Computed values

We ran r2SCAN on ordered CaHf₀.₅Ti₀.₅Sb₂ (P2₁/m, monoclinic) (2:2 superlattice) and found that its density is 6.043 g/cm³, its mean distance to the nearest neighbour is 2.929 Å, its lattice constant a is 8.730 Å, its lattice constant b is 4.155 Å, its lattice constant c is 12.05 Å and its β of the conventional cell is 93.85 °.